First-principles data

Crystal  Symmetry  Theory  Result
TaPt5Zn4  P4/mmm  DFT-r2SCAN  energy above hull (E$_{hull}$) 8 meV atom⁻¹; cohesive energy E$_c$ 4.87 eV/atom; Fermi-level density of states 0.29 per eV per atom; bare linear specific-heat coefficient γ$_b$ 6.9 mJ/(mol K²); D$_{calc}$ 16.16 g/cm³; energy of formation including the spin-orbit interaction -0.621 eV/atom
cubic Ru$_2$MnAl  Fm-3m, No. 225  DFT-r2SCAN  energy above hull (E$_{hull}$) 0.0 meV atom⁻¹; cohesive energy E$_c$ 5.34 eV/atom; Fermi-level density of states 0.41 per eV per atom; bare linear specific-heat coefficient γ$_b$ 3.84 mJ/(mol K²); D$_{calc}$ 8.97 g/cm³
tetragonal Ga$_2$S$_2$Te  I4$_1$md, No. 109  DFT-PBEsol  linear CTE α$_{avg}$ (300 K) 9.396 ppm/K; Grüneisen parameter at 300 K 0.517; constant-pressure heat capacity (Cp) at 300 K 114.55 J/(mol K); third-law entropy at 298.15 K 171.15 J/(mol K)
full-Heusler Fe$_2$TiGe  -  DFT-r2SCAN  isochoric molar heat capacity at 50 K 7.6 J/(mol K); isochoric molar heat capacity at 100 K 39.2 J/(mol K); isochoric molar heat capacity at 200 K 76.0 J/(mol K); isochoric molar heat capacity at 298 K 88.0 J/(mol K); isochoric molar heat capacity at 600 K 96.8 J/(mol K); isochoric molar heat capacity at 1000 K 98.8 J/(mol K)